Calculated properties

B3 BeTe
functional: diffusion Monte Carlo on cohesion (with LDA's fixed nodes)
atomisation energy per atom calculated with diffusion QMC: 3.41 eV atom⁻¹
experiment: cohesive energy = 661 kJ/mol, or 3.43 eV per atom (heats of formation)